According to r²SCAN+rVV10 shifted to the HSE06 gap, K4AuBrCl2 [P2/m] has a refractive index extrapolated to infinite wavelength of 1.75, a high-frequency dielectric constant of 3.07, a n at 589 nm of 1.81, a long-wavelength birefringence of 0.025, a birefringence value (Δn) at λ = 589 nm of 0.045 and a V_d of 16.
At the r²SCAN shifted to the HSE06 gap level, SrPO3F [P2_1/c] shows a refractive index extrapolated to infinite wavelength of 1.58, a high-frequency dielectric constant of 2.51, a n at 589 nm of 1.59, a long-wavelength birefringence of 0.041, a birefringence value (Δn) at λ = 589 nm of 0.043 and a V_d of 84.
According to r²SCAN shifted to the HSE06 gap, LiCuPu2O2Se2 [P-4m2] has a refractive index extrapolated to infinite wavelength of 2.75, a high-frequency dielectric constant of 7.54, a n at 589 nm of 4.07, a long-wavelength birefringence of 0.083, a birefringence value (Δn) at λ = 589 nm of 0.174 and a direct absorption onset at α = 1 μm⁻¹ of 1.96 eV.
At the r²SCAN shifted to the HSE06 gap level, Tl2Pb2TeO6 [C2/m] shows a refractive index extrapolated to infinite wavelength of 2.28, a high-frequency dielectric constant of 5.21, a n at 589 nm of 2.43, a long-wavelength birefringence of 0.076, a birefringence value (Δn) at λ = 589 nm of 0.081 and a direct absorption onset at α = 1 μm⁻¹ of 3.15 eV.